monoclinic C7H6Cl4N2O2 [Cc], at 8 gigapascals / rVV10 / theoretical band-gap energy: 2.47 eV
PbMoF6 [R-3] / TASK / magnetization M: 0.25 μB per atom
monoclinic As2BiSc6Te3 [C2/m] / DFT-r2SCAN / DOS(EF): 0.39 per eV per atom
tetragonal Rh8Ru [I4/mmm] / DFT-r2SCAN / mass density: 12.45 g/cm3 / ΔE vs. competing phases: -1 meV atom⁻¹ / cohesive energy of the solid: 5.52 eV per atom / total DOS at the Fermi energy: 1.03 per eV per atom
tetragonal ordered NaI0.2Cl0.8 [I4/m] / r2SCAN+rVV10 / m* of holes parallel to the (001) plane: 5.0 m_0 / hole effective mass along the c axis: 8.8 m_0
tetragonal As2CoSrV [I-4m2] / DFT-HSE06 / theoretical bandgap Eg for a single spin orientation: 1.07 eV
tetragonal CaCs2Nb2O7 [I4/mmm] / DFT-r2SCAN / ΔE(VB1–VB2): 0.00 eV
orthorhombic Ca2GeSe3 [Immm], hole-type charge carriers / HSE06+SOC / peak thermoelectric power factor per relaxation time at room temperature: 55 ×10¹⁰ W/(m K² s) / peak thermoelectric power factor per relaxation time at 600 K: 87 ×10¹⁰ W/(m K² s) / peak thermoelectric power factor per relaxation time at 900 K: 100 ×10¹⁰ W/(m K² s)
triclinic GaInSe3TeZn [P1] / r2SCAN+rVV10 / maximum phonon frequency: 256 cm-1 / highest Γ-point LO phonon wavenumber: 256 cm-1 / DOS-weighted average phonon frequency ωav: 142 cm-1 / Debye characteristic temperature from the first moment of the phonon spectrum: 273 K / widest gap in the phonon density of states: 0 cm-1 / vibrational zero-point energy: 26.5 meV atom⁻¹
trigonal BiTiZr6 [P-3] / r2SCAN+D3(BJ)-ATM / atomic volume: 22.3 Å³ per atom
MnCo5Ga2 [P4/mmm] / r2SCAN with spin-orbit coupling, self-consistent / K (self-consistent r2SCAN+SOC): -0.429 MJ/m³ / MCA energy per magnetic atom calculated self-consistently with r²SCAN: -0.041 meV
monoclinic FeOSe [P21/c], biaxially strained by -2.4% in the (100) plane / DFT-PBEsol / atomic volume: 11.2 Å³ per atom
monoclinic Ga2O7Si2 [C2/m], ISPIN = 1 / r2SCAN+U+rVV10 / mass density: 4.50 g/cm3
cerussite (CO3Pb) [Pnma], (211) face / r2SCAN+rVV10 / surface formation energy: 0.46 J m-2
L12 Ag3Mg / DFT-r2SCAN / shear modulus μ: 24.4 GPa / modulus of elasticity in tension: 67.0 GPa / Poisson ratio (ν): 0.37 / mass density: 8.27 g/cm3 / bulk modulus B: 87.9 GPa / universal elastic anisotropy (AU): 3.9
monoclinic Cr2Na2Se6Ti [C2/m] / DFT-r2SCAN / hole effective density of states (Nv) at room temperature: 4e+19 cm^-3 / energy offset ΔE to the next same-spin valence band: 0.00 eV / E_VBM − E_VBM(opposite spin): 0.08 eV